Computed values

Crystal; Symmetry; Case; Theory; Result
Al3InN4; Pm, #6; +1% biaxial strain in the (001) plane; DFT-PBEsol; "longest Al–neighbour distance in the first coordination sphere 1.961 Å; εzz (z normal to the (001) plane) -0.694 %"
Al2O5Si; Pnnm, #58; at 16 GPa; DFT (r2SCAN); "longest Al–neighbour distance in the first coordination sphere 1.961 Å; (V − V0)/V0 -8.048 %"